Computed values

Formula  Space group  Functional  Orbital magnetic moment of the most magnetic atom (r2SCAN) [Bohr magnetons]
Mn6FeZnN2  P4/mmm  r2SCAN with spin-orbit coupling in second variation  0.003